DFT results

[Boltzmann equation in PET-MAD, on a structure that the potential relaxed and DFT didn't] BaS₆Sn₅ (#31), temperature: 300: mean width of the phonons, as a share of their frequency, at 300 K by the Boltzmann equation in a learned potential = 16.54 %